DFT results

## alpha-P3N5 [C2/c]
r2SCAN results
splitting of the top two valence bands: 0.33 eV

## yellow-phase RbSnI3 [Pnma]
r2SCAN+rVV10 results
effective mass of electrons: 0.58 m_0

## tetragonal rubidium potassium palladium fluoride RbK₂PdF₅ [P4/mbm], negative charge carriers (e⁻)
HSE06+SOC results
remark: The electrons are so heavy that they may hop rather than move in bands, which the calculation assumes
Seebeck coefficient S at T = 300 K and doping concentration 1e+18 cm⁻³: -810 μV/K
Seebeck coefficient S at T = 300 K and doping concentration 1e+19 cm⁻³: -612 μV/K
Seebeck coefficient S at T = 300 K and doping concentration 1e+20 cm⁻³: -413 μV/K
Seebeck coefficient S at T = 300 K and doping concentration 1e+21 cm⁻³: -208 μV/K

## K2Mn2(P2O7)F2 [Pbcn]
r2SCAN+U shifted to the HSE06 gap results
real part of the refractive index for E ∥ a at 589 nm: 1.58
b-axis refractive index at 589 nm: 1.59
c-axis refractive index at 589 nm: 1.59

## orthorhombic ScGaSn intermetallic [Cmcm]
r2SCAN results
DOS(E_F): 0.50 per eV per atom

## trigonal strontium scandium plutonium oxide SrScPuO₆ [P3̄1c]
r2SCAN results
electron effective mass m_n* (density of states): 13 m_0
effective density of states at the conduction band edge at 300 K: 1.2e+21 cm⁻³
energy separation to the next conduction band of the same spin: 0.00 eV
absolute energy difference between the majority- and minority-spin conduction band edges: 0.15 eV
effective hole mass: 3.9 m_0
hole DOS mass m_dh: 2.5 m_0

## MnGe2F6 [P21/c]
r2SCAN+U shifted to the HSE06 gap results
threshold energy for direct absorption of 1 per micrometer: 5.33 eV
theoretical offset of the absorption onset above the band gap: 0.13 eV
threshold energy for direct absorption of 10 per micrometer: 5.70 eV
direct absorption coefficient at 589 nm: 0.00 per μm
ideal solar conversion efficiency of a 0.5 micron thick PV cell without phonon-assisted absorption: 0.0 %

## monoclinic RhBi₂ intermetallic [P2₁/c], (001) slab, top layer Bi, then Bi and Rh
r2SCAN results
outward relaxation of surface Bi atoms relative to the slab center: -0.19 angstrom

## hexagonal cesium potassium copper arsenide Cs₂K₃CuAs₂ [P6₃/mmc]
r2SCAN+rVV10 results
atomic volume: 36.0 Å^3/atom

## orthorhombic ScRhCuAu intermetallic [Pmmm]
r2SCAN results
remark: metallic, and in good metals electrons carry most of the heat
electronic thermal conductivity κ_e at 300 K estimated using the Wiedemann-Franz law: 90 W/mK
bulk-to-shear modulus ratio: 2.33
compressional wave velocity: 4.76 km/s
v_t: 2.49 km/s
mean sound speed: 2.78 km/s
θ_D: 334 K
amorphous limit of the lattice thermal conductivity: 0.88 W/mK

## rhombohedral Sr₄TeS₃ [R3̄m], at a temperature of 600 K
r2SCAN+rVV10 results
wavenumber below which vibrational modes carry 50% of the heat current: 54 cm⁻¹
wavenumber below which vibrational modes carry 90% of the heat current: 118 cm⁻¹

## orthorhombic CdGaON [Pca2₁], O antisite on the N site (ON)
HSE06 results
trap level E_t − E_v (+1/0): 1.63 eV
trap depth E_c − E_t (+1/0): 0.02 eV

## orthorhombic Ca₂Pt₃Au₃Al₄ intermetallic [Cmmm]
HSE06 results
remark: doubtful
D(E) averaged from about 0.4 eV below to about 0.4 eV above E_F: 0.377 states/eV per atom

## monoclinic SrMgB₂O₅ [P2₁/c], N atom occupying an O lattice site (NO), Wyckoff 4e, x = 0.28, y = 0.08, z = 0.55
DD-RSH-CAM results
trap level E_t − E_v (+1/0): 2.30 eV
trap depth E_c − E_t (+1/0): 6.69 eV
trap level E_t − E_v (0/−1): 4.22 eV
trap depth E_c − E_t (0/−1): 4.77 eV

## monoclinic C₁₄H₄Te₁₂ [P2₁]
DD-r2SCANH results
theoretical E_g^dir: 1.569 eV

## monoclinic potassium lithium vanadium oxide KLiV₂O₆ [C2/c]
r2SCAN results
hull distance: 19 meV atom⁻¹
cohesive energy: 5.41 eV atom⁻¹
calculated density: 2.65 g/cm^3